Formula & Space group & Case & Method & Result & expt. \\
\hline
Cd$_{3}$BeS$_{4}$ & I$\bar{4}$2m, tetragonal & at T = 300 K & r²SCAN & lattice thermal conductivity 6.4 W/(m K); isotopically pure lattice thermal conductivity 6.6 W/(m K); lattice thermal conductivity in 100 nm grains 2.9 W/(m K); lattice thermal diffusivity 3.8 mm²/s; isochoric heat capacity 1.67 MJ/(m³ K); heat capacity weighted anharmonic linewidth percent of frequency 1.3 & - \\
LaAlTe$_{3}$ & C2/m, monoclinic & at T = 300 K & r2SCAN+rVV10 & lattice thermal conductivity 1.6 W/(m K); isotopically pure lattice thermal conductivity 1.6 W/(m K); lattice thermal conductivity in 100 nm grains 1.1 W/(m K); lattice thermal diffusivity 1.3 mm²/s; isochoric heat capacity 1.20 MJ/(m³ K); heat capacity weighted anharmonic linewidth percent of frequency 2.1 & - \\
MnO(SeO$_{4}$) & C2/c, monoclinic & at T = 600 K & r2SCAN+U & lattice thermal conductivity 4.0 W/(m K); isotopically pure lattice thermal conductivity 4.0 W/(m K); lattice thermal conductivity in 100 nm grains 3.4 W/(m K); lattice thermal diffusivity 1.3 mm²/s; isochoric heat capacity 3.11 MJ/(m³ K); heat capacity weighted anharmonic linewidth percent of frequency 3.9 & - \\
Tm2ZnS4 & Pnma & at 300 K & r²SCAN & lattice thermal conductivity 4.5 W/(m K); isotopically pure lattice thermal conductivity 4.6 W/(m K); lattice thermal conductivity in 100 nm grains 2.1 W/(m K); lattice thermal diffusivity 2.7 mm²/s; isochoric heat capacity 1.66 MJ/(m³ K); heat capacity weighted anharmonic linewidth percent of frequency 2.0 & - \\
Ba$_{4}$In$_{6}$O$_{13}$ & Iba2, orthorhombic & at T = 300 K & r²SCAN & lattice thermal conductivity 1.6 W/(m K); isotopically pure lattice thermal conductivity 1.6 W/(m K); lattice thermal conductivity in 100 nm grains 1.3 W/(m K); lattice thermal diffusivity 0.72 mm²/s; isochoric heat capacity 2.22 MJ/(m³ K); heat capacity weighted anharmonic linewidth percent of frequency 4.2 & - \\
Ta$_{2}$O$_{5}$ & Cm, monoclinic & at T = 300 K & r²SCAN & lattice thermal conductivity (a) 2.5 W/(m K); lattice thermal conductivity (b) 1.8 W/(m K); lattice thermal conductivity (c) 3.3 W/(m K) & Ta2O5 (phase not stated): thermal conductivity = 0.2 W/(m K) (thin film coating, photothermal displacement) \\
MnTaO$_{4}$ & P$\bar{1}$, triclinic & at T = 600 K & r2SCAN+U & lattice thermal conductivity 4.2 W/(m K); isotopically pure lattice thermal conductivity 4.2 W/(m K); lattice thermal conductivity in 100 nm grains 3.3 W/(m K); lattice thermal diffusivity 1.2 mm²/s; isochoric heat capacity 3.44 MJ/(m³ K); heat capacity weighted anharmonic linewidth percent of frequency 3.7 & - \\
ZnO & P6$_{3}$mc, hexagonal & at T = 300 K & r²SCAN & lattice thermal conductivity (a) 37 W/(m K); lattice thermal conductivity (b) 37 W/(m K); lattice thermal conductivity (c) 37 W/(m K) & ZnO (wurtzite, P63mc): thermal conductivity = 60 W/(m K) (in the basal plane), thermal conductivity = 69 W/(m K) (along c) \\
Ga$_{2}$SeS$_{2}$ & Imm2, orthorhombic & at T = 300 K & r²SCAN & lattice thermal conductivity (a) 18 W/(m K); lattice thermal conductivity (b) 8.1 W/(m K); lattice thermal conductivity (c) 6.2 W/(m K) & - \\
Cd$_{3}$BeTe$_{4}$ & I$\bar{4}$2m, tetragonal & at T = 300 K & r2SCAN+rVV10 & lattice thermal conductivity (a) 4.4 W/(m K); lattice thermal conductivity (b) 4.4 W/(m K); lattice thermal conductivity (c) 3.5 W/(m K) & - \\
Zn3In2Se6 & R3 & at 600 K & r2SCAN+rVV10 & lattice thermal conductivity 2.0 W/(m K); isotopically pure lattice thermal conductivity 2.0 W/(m K); lattice thermal conductivity in 100 nm grains 1.3 W/(m K); lattice thermal diffusivity 1.2 mm²/s; isochoric heat capacity 1.62 MJ/(m³ K); heat capacity weighted anharmonic linewidth percent of frequency 3.4 & - \\
Mg$_{2}$InPN$_{4}$ & Pmn2$_{1}$, orthorhombic & at T = 600 K & r²SCAN & lattice thermal conductivity (a) 14 W/(m K); lattice thermal conductivity (b) 10 W/(m K); lattice thermal conductivity (c) 14 W/(m K) & - \\
La$_{2}$CoHfO$_{6}$ & P2$_{1}$/c, monoclinic & at T = 600 K & r2SCAN+U & lattice thermal conductivity (a) 2.3 W/(m K); lattice thermal conductivity (b) 1.9 W/(m K); lattice thermal conductivity (c) 2.2 W/(m K) & - \\
YIn$_{3}$Se$_{4}$ & R$\bar{3}$m, rhombohedral & at T = 300 K & r2SCAN+rVV10 & lattice thermal conductivity 0.83 W/(m K); isotopically pure lattice thermal conductivity 0.83 W/(m K); lattice thermal conductivity in 100 nm grains 0.77 W/(m K); lattice thermal diffusivity 0.55 mm²/s; isochoric heat capacity 1.50 MJ/(m³ K); heat capacity weighted anharmonic linewidth percent of frequency 7.6 & - \\
La$_{3}$NiAlS$_{7}$ & P6$_{3}$, hexagonal & at T = 600 K & r²SCAN & lattice thermal conductivity (a) 0.90 W/(m K); lattice thermal conductivity (b) 0.90 W/(m K); lattice thermal conductivity (c) 1.3 W/(m K) & - \\
AuGaSe$_{2}$ & P4$_{2}$/m, tetragonal & at T = 300 K & r2SCAN+rVV10 & lattice thermal conductivity (a) 1.6 W/(m K); lattice thermal conductivity (b) 1.6 W/(m K); lattice thermal conductivity (c) 4.1 W/(m K) & - \\
CeCr(BO3)2 & R-3 & at 300 K & r2SCAN+U & lattice thermal conductivity 6.8 W/(m K); isotopically pure lattice thermal conductivity 6.8 W/(m K); lattice thermal conductivity in 100 nm grains 4.6 W/(m K); lattice thermal diffusivity 2.8 mm²/s; isochoric heat capacity 2.41 MJ/(m³ K); heat capacity weighted anharmonic linewidth percent of frequency 1.7 & - \\
CeScS$_{3}$ & Pnma, orthorhombic & at T = 600 K & r²SCAN & lattice thermal conductivity 1.2 W/(m K); isotopically pure lattice thermal conductivity 1.2 W/(m K); lattice thermal conductivity in 100 nm grains 1.1 W/(m K); lattice thermal diffusivity 0.67 mm²/s; isochoric heat capacity 1.80 MJ/(m³ K); heat capacity weighted anharmonic linewidth percent of frequency 4.9 & - \\
Mn$_{2}$AlCr$_{3}$S$_{8}$ & R$\bar{3}$m, rhombohedral & at T = 600 K & r²SCAN & lattice thermal conductivity (a) 7.8 W/(m K); lattice thermal conductivity (b) 7.8 W/(m K); lattice thermal conductivity (c) 7.1 W/(m K) & - \\
Ba2LuFeO6 & Fm-3m & at 300 K & r2SCAN+U & lattice thermal conductivity 7.4 W/(m K); isotopically pure lattice thermal conductivity 7.5 W/(m K); lattice thermal conductivity in 100 nm grains 4.6 W/(m K); lattice thermal diffusivity 2.9 mm²/s; isochoric heat capacity 2.55 MJ/(m³ K); heat capacity weighted anharmonic linewidth percent of frequency 1.7 & - \\
ilmenite-type CoTiO$_{3}$ & - & at T = 600 K & r2SCAN+U & lattice thermal conductivity (a) 5.0 W/(m K); lattice thermal conductivity (b) 5.0 W/(m K); lattice thermal conductivity (c) 4.7 W/(m K) & - \\
InGeSbO$_{6}$ & P4$_{2}$nm, tetragonal & at T = 300 K & r²SCAN & lattice thermal conductivity 19 W/(m K); isotopically pure lattice thermal conductivity 19 W/(m K); lattice thermal conductivity in 100 nm grains 11 W/(m K); lattice thermal diffusivity 7.0 mm²/s; isochoric heat capacity 2.70 MJ/(m³ K); heat capacity weighted anharmonic linewidth percent of frequency 1.1 & - \\
CaIn$_{2}$As$_{2}$ & R$\bar{3}$m, rhombohedral & at T = 300 K & r2SCAN+rVV10 & lattice thermal conductivity (a) 5.7 W/(m K); lattice thermal conductivity (b) 5.7 W/(m K); lattice thermal conductivity (c) 5.2 W/(m K) & - \\
RbCr$_{3}$S$_{5}$ & C2/m, monoclinic & at T = 300 K & r²SCAN & lattice thermal conductivity (a) 2.9 W/(m K); lattice thermal conductivity (b) 11 W/(m K); lattice thermal conductivity (c) 4.6 W/(m K) & - \\